Calculated properties

When LiGa2 [P63/mmc, hexagonal] (compare: mixture) is calculated with DFT (PBEsol), the Eg (PBEsol) is 0.00 eV.